First-principles data

Cu2Sb-type MnAlGe [P4/nmm] by PBEsol → net magnetic moment 1.77 μB per formula unit
Au2Sn2O3 [I2_13] by r2SCAN+rVV10 → total magnetic moment 0.00 μB/formula unit